We ran DFT-r2SCAN on La2Pt4GeSb3 in P-4m2 and found that its energy above the hull (EAH) is 30 meV atom⁻¹, its atomisation energy per atom is 5.20 eV/atom, its density of states at the Fermi level is 0.42 per eV per atom, its Sommerfeld constant without mass enhancement is 10.0 mJ/(mol K²), its ρ_calc is 11.25 g/cm³ and its spin-orbit-corrected formation energy per atom is -0.966 eV/atom. We ran DFT-r2SCAN on Sc13Zr3 in Amm2 and found that its energy above the hull (EAH) is 7 meV atom⁻¹, its atomisation energy per atom is 4.34 eV/atom, its density of states at the Fermi level is 0.84 per eV per atom, its Sommerfeld constant without mass enhancement is 31.5 mJ/(mol K²) and its ρ_calc is 3.62 g/cm³.